First-principles data

r²SCAN predicts that Rh₃NiCa₂Si₄ in P4̄m2, no. 115 has an average Ca Bader charge of 1.41 e, an average Ni Bader charge of -0.37 e, an average Rh Bader charge of -1.43 e and an average Si Bader charge of 0.46 e.
r²SCAN predicts that CeCdSn2 in P4/mmm has an average Ce Bader charge of 1.27 e, an average Cd Bader charge of -0.15 e and an average Sn Bader charge of -0.56 e.